AlLaP$_2$O$_6$ (No. 166), at 15 GPa by QSGW (remark: doubtful: the k-points may have missed a band edge, or a crossing of bands) -> theoretical minimum direct energy gap 6.361 eV
Fe3NiB2 (Fmm2) by r2SCAN meta-GGA -> average QTAIM atomic volume of Fe 9.5 Å³, average QTAIM atomic volume of Ni 10.0 Å³, average QTAIM atomic volume of B 7.7 Å³
Sr$_4$Ba$_3$O$_7$ (No. 71), at 300 K by r2SCAN meta-GGA -> a-axis lattice thermal conductivity of a single 100 nm grain 2.1 W m⁻¹ K⁻¹, lattice thermal conductivity along the b axis within a single 100 nm grain 1.7 W m⁻¹ K⁻¹, single-grain lattice thermal conductivity κ$_l$ (c axis, 100 nm grain) 1.5 W m⁻¹ K⁻¹
AlNi$_2$Si (No. 194) by r2SCAN meta-GGA -> electron-phonon resistivity at 300 K 5.8 uOhm cm
C$_{18}$H$_{14}$BrN$_3$O$_2$S (No. 2) by r²SCAN + SOC -> VB spin splitting 0.00 meV, valence-band spin-splitting strength α$_v$ 0.00 eV Å, conduction band spin-splitting energy 0.00 meV, spin-splitting coefficient α$_{CB}$ 0.00 eV Å
Hf$_4$GeC$_3$ (No. 194) by r2SCAN meta-GGA -> N(E$_F$) including spin-orbit coupling 0.23 per eV per atom
Mo$_3$LaSr$_3$O$_{12}$ (No. 2) by r²SCAN+U -> theoretical bandgap energy 1.14 eV
Zn2In2S5 (R3m) by r²SCAN + SOC (remark: The undoped crystal's own electrons and holes change the coefficient by 10 μV/K or more up to 10¹⁹ per cm³ at 600 K and up to 10¹⁹ at 900 K, and the second set's often at heavier doping and lower temperature too. Those values, of which some even have their sign reversed, hang on the gap, and on giving electrons and holes the same relaxation time. r2SCAN usually makes a gap too narrow. HSE06 gives these bands a gap of 0.85 eV) -> relaxation-time-normalized electrical conductivity of the undoped crystal parallel to the a axis at 300 K 0.0015 ×10¹⁸ per Ω m s, relaxation-time-normalized electrical conductivity of the undoped crystal parallel to the a axis at 600 K 0.13 ×10¹⁸ per Ω m s, relaxation-time-normalized electrical conductivity of the undoped crystal parallel to the a axis at 900 K 0.66 ×10¹⁸ per Ω m s, σ$_c$/τ (undoped, 300 K) 0.0013 ×10¹⁸ per Ω m s, σ$_c$/τ (undoped, 600 K) 0.10 ×10¹⁸ per Ω m s
YAG (Al$_5$Y$_3$O$_{12}$), $\mathrm{O_{i}}$ center by HSE06 hybrid DFT -> (2+/1+) thermodynamic transition level above the valence band edge 0.06 eV, (2+/1+) thermodynamic transition level below the conduction band edge 6.25 eV, (1+/0) thermodynamic transition level above the valence band edge 1.01 eV, donor ionization energy (1+/0) 5.30 eV, (0/2-) thermodynamic transition level above the valence band edge 3.57 eV, (0/2-) thermodynamic transition level below the conduction band edge 2.74 eV
Zr$_2$N$_2$O (No. 139), (1 0 1) surface, 11.3 Å film by DFT-LDA -> CBM depth below vacuum 3.29 eV
CaSrP$_2$ (No. 189) by r2SCAN meta-GGA (remark: signs depend on the cell's orientation) -> second-harmonic generation coefficient d11 3.36 pm/V
AlSc$_3$ (No. 194) by r2SCAN meta-GGA -> m(Sc) 0.38 Bohr magnetons, m(Al) -0.06 Bohr magnetons
YSbO$_4$ (No. 15) by HSE06 hybrid DFT -> theoretical bandgap energy 4.13 eV
Ba2PtCu (R3m), (0001) surface, ending in Ba over PtCu by r²SCAN+rVV10 -> work function 2.58 eV
CaTe$_2$F$_{10}$ (No. 15), hole carriers by HSE06 + SOC -> (PF/τ)_max (300 K) 7.8 ×10¹⁰ W/(m K² s), (PF/τ)_max (600 K) 16 ×10¹⁰ W/(m K² s), (PF/τ)_max (900 K) 20 ×10¹⁰ W/(m K² s)
AmBa$_4$O$_5$ (No. 79) by r2SCAN meta-GGA -> 5d-projected local density of states at the Fermi level per eV per barium atom 0.045, 6d-projected local density of states at the Fermi level per eV per americium atom 0.031, 5f-projected local density of states at the Fermi level per eV per americium atom 1.41, 2p-projected local density of states at the Fermi level per eV per oxygen atom 0.015